Simulation summary

crystal  space group  system  functional  remark  result
HfMgTi$_2$Bi$_2$  I4mm  -  r²SCAN  -  VRH shear modulus G 31.62 GPa; E$_{VRH}$ 83.51 GPa; elastic constant C$_{11}$ 112.8 GPa; elastic constant C$_{12}$ 61.60 GPa; elastic constant C$_{13}$ 51.82 GPa; elastic constant C$_{33}$ 143.6 GPa
Pu$_2$F$_5$  C2/c  -  r²SCAN  -  Pugh's ductility index (B/G) 2.40; longitudinal wave speed c$_L$ 3.87 km s⁻¹; transverse wave speed c$_T$ 2.00 km s⁻¹; mean sound speed 2.24 km s⁻¹; Debye temperature T$_D$ 272 K; lower limit of lattice thermal conductivity 0.73 W m⁻¹ K⁻¹
Mg2ZnO3  Cc  -  r²SCAN  -  max. thickness-shear k² 11.9 %; largest thin-film piezoelectric coefficient e$_{31}$,f 0.78 C m⁻²; (e$_{31}$,f²/ε)_max 10.7 GPa
YOBr  P4/nmm  -  TASK  -  m$_e$* 1.73 m_0
YBiO$_3$  C2/c  zirconium atom occupying a bismuth lattice site (ZrBi), 1/8 substitution  SOGGA  doubtful: it includes the strain energy of another functional's geometry  energy of substitution -4.4 eV
Sc3GaTe6  Cmc21  Te vacancy, site 8b at 0.16 0.04 0.3, in the growth that favours it most  r2SCAN+rVV10 with HSE06 band edges  further charges may be stable  ΔH$_f$ (E$_F$ = E$_{VBM}$ + E$_g$/2) 1.31 eV
Al$_2$GeTe$_4$  I$\bar{4}$  hole carriers  r2SCAN + spin-orbit coupling  The undoped crystal's own electrons and holes change the coefficient by 10 μV/K or more up to 10¹⁸ per cm³ at 600 K and up to 10¹⁹ at 900 K, and the second set's often at heavier doping and lower temperature too. Those values hang on the gap, and on giving electrons and holes the same relaxation time. r2SCAN usually makes a gap too narrow. HSE06 gives these bands a gap of 0.88 eV  S (300 K, doping 1e+18 cm⁻³) 582 uV/K; S (300 K, doping 1e+19 cm⁻³) 384 uV/K; S (300 K, doping 1e+20 cm⁻³) 192 uV/K; S (300 K, doping 1e+21 cm⁻³) 41 uV/K
SrRhCuAs$_2$  I$\bar{4}$m2  -  r²SCAN  -  electronic density of states at the Fermi level N(E$_F$) 0.61 per eV per atom
FeSnSbO6  P42nm  -  r2SCAN+U and HSE06  -  ε(0) 13
Rh6In2Si  Fm-3m  -  r²SCAN  -  G-modulus 51 GPa; modulus of elasticity in tension 140 GPa
Ti$_x$Zr$_{1-x}$S$_3$ (x = 0.9)  P2$_1$/m  random-alloy phase  r2SCAN+rVV10  -  enthalpy of mixing 3.2 meV per atom; regular-solution coefficient of the mixing energy 0.142 eV per shared site; crystal density 3.27 g/cm³; volume expansion relative to Vegard's rule 0.3 %
ZrSe$_2$  P6$_3$/mmc  -  HSE  -  average volume per atom 27 Å³ per atom